First-principles data

Li2CuVO4 (I-42m, no. 121); r2SCAN+rVV10; density: 3.77 g/cc; signed distance to the hull of all other phases (positive above): 22 meV per atom; cohesive energy: 5.13 eV atom⁻¹
Y2PaCH4 (R3m, no. 160); r²SCAN; density: 6.84 g/cc; signed distance to the hull of all other phases (positive above): 43 meV per atom; cohesive energy: 4.65 eV atom⁻¹; total density of states (TDOS) at EF: 0.30 per eV per atom
NaCu2GeO4 (I-42m); r²SCAN; density: 5.29 g/cc; cohesive energy: 4.33 eV atom⁻¹; total density of states (TDOS) at EF: 0.23 per eV per atom
Ni3PtGa4 (R3, no. 146); r²SCAN; density: 10.38 g/cc; signed distance to the hull of all other phases (positive above): 7 meV per atom; cohesive energy: 4.34 eV atom⁻¹; total density of states (TDOS) at EF: 0.29 per eV per atom
Y3Ag2Ir (P-3m1); GGA-PBEsol; density: 8.684 g/cc; avg. NN distance rNN: 2.991 Å; a-axis length: 4.944 Å; lattice parameter c: 6.096 Å; average distance from Ir to its 8 nearest neighbors: 3.005 Å; average distance from Ag to its 8 nearest neighbors: 3.054 Å
Ca5IrZn4 (P-1); r²SCAN; density: 4.28 g/cc; signed distance to the hull of all other phases (positive above): 9 meV per atom; cohesive energy: 2.65 eV atom⁻¹; total density of states (TDOS) at EF: 0.64 per eV per atom
MnSnO4 (Cmmm, no. 65); r2SCAN+U; density: 6.15 g/cc
Na (Im-3m, no. 229), biaxially strained by +0.5% in the (110) plane; GGA-PBEsol; density: 1.047 g/cc; ε⊥ (normal to the (110) plane): -0.618 %; vs measured: unstrained Na (bcc, Im-3m): density = 0.97 g/cm³
Zr3TiO8 (C222, no. 21); GGA-PBEsol; density: 4.610 g/cc; avg. NN distance rNN: 2.008 Å; a-axis length: 5.568 Å; cell length b: 10.43 Å; lattice parameter c: 5.577 Å; average distance from Ti to its 6 nearest neighbors: 1.979 Å
NbAsSe2 (R-3m, no. 166); r²SCAN; density: 5.59 g/cc; signed distance to the hull of all other phases (positive above): 0 meV per atom; cohesive energy: 4.34 eV atom⁻¹; total density of states (TDOS) at EF: 0.33 per eV per atom
Hg4AuTe5 (Imm2, no. 44), spin polarization neglected; GGA-PBE; density: 7.69 g/cc; cohesive energy: 1.71 eV atom⁻¹; total density of states (TDOS) at EF: 0.34 per eV per atom
Ag3BO3-I; GGA-PBE; density: 6.47 g/cc; signed distance to the hull of all other phases (positive above): 71 meV per atom; cohesive energy: 4.15 eV atom⁻¹; total density of states (TDOS) at EF: 0.17 per eV per atom
LaRh3ZnSi (P-6m2, no. 187); GGA-PBEsol; density: 9.04 g/cc; total density of states (TDOS) at EF: 0.57 per eV per atom
Li3Ni5FeO9 (Imm2, no. 44); r2SCAN+U; density: 5.45 g/cc; signed distance to the hull of all other phases (positive above): 23 meV per atom; total density of states (TDOS) at EF: 0.25 per eV per atom
WAl12 (Im-3, no. 204); r²SCAN; density: 3.93 g/cc; signed distance to the hull of all other phases (positive above): 17 meV per atom; cohesive energy: 3.99 eV atom⁻¹; total density of states (TDOS) at EF: 0.27 per eV per atom; vs measured: density = 3.88 g/cm³ (cubic)
Fe5Co4Ga (P4/mmm, no. 123); r²SCAN; density: 8.27 g/cc; signed distance to the hull of all other phases (positive above): 58 meV per atom; cohesive energy: 4.66 eV atom⁻¹; total density of states (TDOS) at EF: 0.42 per eV per atom
CaAl2ThO6 (Pmc2_1, no. 26); r²SCAN; density: 6.64 g/cc; cohesive energy: 6.78 eV atom⁻¹
Li3CuO3 (P4_2/mnm, no. 136); r²SCAN; density: 3.29 g/cc; signed distance to the hull of all other phases (positive above): -44 meV per atom; cohesive energy: 4.08 eV atom⁻¹; vs measured: density = 3.17 g/cm³ (Li3AuO3 type, powder)
CoBeB (Pnma, no. 62); r²SCAN; density: 5.88 g/cc; cohesive energy: 5.15 eV atom⁻¹; total density of states (TDOS) at EF: 0.30 per eV per atom
HfTa7WCu (P4/nmm); r²SCAN; density: 16.04 g/cc; cohesive energy: 7.43 eV atom⁻¹; total density of states (TDOS) at EF: 1.03 per eV per atom
KNaO (F-43m, no. 216); r²SCAN; density: 2.39 g/cc; cohesive energy: 2.76 eV atom⁻¹
BaAg2ZrSe4 (P2, no. 3); r²SCAN; density: 5.01 g/cc; cohesive energy: 4.13 eV atom⁻¹
RhBe (P2_13, no. 198); r²SCAN; density: 8.41 g/cc; total density of states (TDOS) at EF: 0.536 per eV per atom; vs measured: RhBe (Pm-3m): density = 9.036 g/cm³ (X-ray density)
MgCl2·H2O (Pnma, no. 62); r2SCAN+rVV10; density: 2.10 g/cc; signed distance to the hull of all other phases (positive above): -7 meV per atom; cohesive energy: 3.69 eV atom⁻¹
Y2ScSi2 (P4/mbm, no. 127); r²SCAN; density: 4.15 g/cc; signed distance to the hull of all other phases (positive above): -4 meV per atom; cohesive energy: 5.15 eV atom⁻¹; total density of states (TDOS) at EF: 0.54 per eV per atom
MnP-type FeS; r²SCAN; density: 4.97 g/cc; signed distance to the hull of all other phases (positive above): 69 meV per atom; cohesive energy: 4.29 eV atom⁻¹; total density of states (TDOS) at EF: 0.17 per eV per atom; vs measured: FeS (phase not stated): cohesive energy = 792 kJ/mol, or 4.1 eV per atom (heats of formation); FeS (troilite, P-62c): density = 4.84 g/cm³ (X-ray density)
KCaBi (P4/nmm, no. 129); r²SCAN; density: 3.91 g/cc; signed distance to the hull of all other phases (positive above): -76 meV per atom
Cs2PdBi2 (Cmcm, no. 63); r²SCAN; density: 6.28 g/cc; signed distance to the hull of all other phases (positive above): -57 meV per atom; cohesive energy: 2.52 eV atom⁻¹
Cu2Co2SnS5 (C2, no. 5); r²SCAN; density: 4.58 g/cc; signed distance to the hull of all other phases (positive above): 4 meV per atom; cohesive energy: 4.00 eV atom⁻¹
Li2AgF6 (P4_2/mnm, no. 136); r²SCAN; density: 3.89 g/cc; signed distance to the hull of all other phases (positive above): -3 meV per atom; cohesive energy: 3.23 eV atom⁻¹
Cs2CuF6 (I4/mmm, no. 139); r²SCAN; density: 4.14 g/cc; cohesive energy: 3.39 eV atom⁻¹
LiCl·6H2O (P-1, no. 2); r2SCAN+D3; density: 1.50 g/cc; signed distance to the hull of all other phases (positive above): 10 meV per atom